Computed values

Formula & Space group & System & Method & Remark & Result \\
\hline
ZnIn$_2$GeN$_4$ & I-42m & $\mathrm{Ge_{In}}$ & a hydrogen-like model (on r2SCAN's band mass) & a hydrogen-like estimate & defect's donor level, below the conduction-band bottom 0.01 eV; defect's deepest level, from the nearer band edge 0.01 eV \\
In$_2$SeS$_2$ & Cc & $\mathrm{As_{Se}}$ & r2SCAN+rVV10, against HSE06's band edges & - & defect's donor level, below the conduction-band bottom 1.06 eV; defect's acceptor level, above the valence-band top 1.35 eV; defect's deepest level, from the nearer band edge 1.06 eV; peak energy of the acceptor's emission 0.65 eV; defect's classical barrier to capture 0.19 eV \\
Sc$_2$TeS$_2$ & Immm & $\mathrm{Na_{i}}$ & a hydrogen-like model (on r2SCAN+rVV10's band mass) & a hydrogen-like estimate & defect's donor level, below the conduction-band bottom 0.03 eV; defect's deepest level, from the nearer band edge 0.03 eV \\
AcH2I & P-3m1 & S on I's site & r2SCAN+rVV10, against HSE06's band edges & - & defect's donor level, below the conduction-band bottom 1.71 eV; defect's acceptor level, above the valence-band top 1.80 eV; defect's deepest level, from the nearer band edge 1.71 eV \\